Computed values

Within r²SCAN+DMFT at 600 K with a fixed double counting, cubic Laves phase LuCo₂ is found to have a relative change in resistivity for a tenfold reduction in the assumed scattering rate of 74 %.